Computed values

KLiCu2Cl4 in I222 by r2SCAN+rVV10 -> theoretical band gap 2.32 eV
Rb₂PaI₈ in C2/m by r2SCAN+rVV10 -> theoretical band gap 0.00 eV
STAS (Sr₃Al₃TaSi₂O₁₄) by HSE06 -> theoretical band gap 6.42 eV
CoGa₂Al₆ (001) in Immm, 12.5 Å thick film by HSE06 -> theoretical band gap 0.00 eV
In₅GaP₄Sb₂ in Pmm2 by SOGGA11-X -> theoretical band gap 2.16 eV
Mg₃TeO₆ in R3̄ by r2SCANh -> theoretical band gap 5.05 eV
MnPt₅Si in P4/mmm by r2SCAN -> theoretical band gap 0.00 eV
CuMg2AlS4 in I-42m by HSE06 -> theoretical band gap 3.48 eV
FrZnCmS₃ in Cmcm by HSE06 -> theoretical band gap 3.59 eV
PCl3 in P-1 by PBE0 -> theoretical band gap 5.27 eV
CaTi₂O₅ in Pnma, spin polarization neglected by r2SCAN -> theoretical band gap 3.06 eV
Ba₅Bi₂O₂ in Cc by HSEsol -> theoretical band gap 1.27 eV
RbCN in Pmmn by DD-PBE0 -> theoretical band gap 10.00 eV
AsOF in Cc, +3% biaxial strain in the (100) plane by DD-r2SCANH -> theoretical band gap 7.59 eV
KCaP in P4/nmm by HSE06 -> theoretical band gap 2.39 eV
SmCo₄B₄ in P4₂/n by r2SCAN (remark: 4f levels left out) -> theoretical band gap 0.00 eV